First-principles data

- Al4SiO8 [C2/m, no. 12], nitrogen on the oxygen site, Wyckoff 4i, x = 0.36, y = 0, z = 0.54, growth conditions giving the defect its lowest formation energy: r2SCAN with HSE06 band edges defect formation energy with E_F halfway between the VBM and CBM 1.76 eV
- WN(0001) [P-6m2] on top of Sm(0001) [P63/mmc]: r2SCAN+rVV10 W_sep 5.55 J m⁻², closest atomic contact across the interface 2.22 Å, ΔΦ (WN relative to Sm) 3.99 eV